{"compound": "ordered Hf0.5Zr0.5O2", "space_group": "Pc", "system": "point defect Ga(Hf), chemically ordered alloy", "method": "HSE06", "metastable E(2-/1-) - E_VBM [eV]": 5.43, "metastable E_CBM - E(2-/1-) [eV]": 0.15}
{"compound": "Si2N2O", "space_group": "Cmc21", "system": "O on N's site", "method": "PBE0", "remark": "some electrons of O_N(-3) may be the host's own", "metastable E(3-/2-) - E_VBM [eV]": 6.40}
{"compound": "alpha-GaN", "system": "nearest-neighbor C(N)–Ca(Ga) pair", "method": "HSE06", "remark": "C_N–Ca_Ga(+4) may not be converged", "metastable E(3+/4+) - E_VBM [eV]": 0.84, "metastable E_CBM - E(3+/4+) [eV]": 2.36}
{"compound": "baddeleyite-type HfO2", "system": "nearest-neighbor C(O)–S(O) pair", "method": "HSE06", "remark": "the host may rearrange around C_O–S_O(+8); C_O–S_O(+8) may not be converged; a level of C_O–S_O may be missing", "metastable E(7+/8+) - E_VBM [eV]": 1.25, "metastable E_CBM - E(7+/8+) [eV]": 4.44}
{"compound": "wurtzite AlN", "space_group": "P6_3mc", "system": "nearest-neighbor Ge(Al)–Mg(Al) pair", "method": "r²SCAN", "metastable E(2-/1-) - E_VBM [eV]": 4.23}
{"compound": "θ-Al2O3", "system": "nearest-neighbor N(O)–V(Al) pair", "method": "HSE06", "remark": "N_O–v_Al can rearrange into a lower defect", "metastable E(1-/0) - E_VBM [eV]": 2.89, "metastable E_CBM - E(1-/0) [eV]": 3.68, "metastable E(2-/1-) - E_VBM [eV]": 2.44, "metastable E_CBM - E(2-/1-) [eV]": 4.13}
{"compound": "tetragonal GeO2", "system": "nearest-neighbor Al(Ge)–N(O) pair", "method": "HSE06", "remark": "Al_Ge–N_O(+3) has rearranged away from the named sites", "metastable E(2+/3+) - E_VBM [eV]": 1.57, "metastable E_CBM - E(2+/3+) [eV]": 2.17}
{"compound": "quartz (SiO2)", "space_group": "P3_221", "system": "nearest-neighbor Hf(Si)–Na(i) pair", "method": "HSE06", "remark": "the host may rearrange around Hf_Si–Na_i(-1)", "metastable E(1-/0) - E_VBM [eV]": 5.82, "metastable E_CBM - E(1-/0) [eV]": 1.97}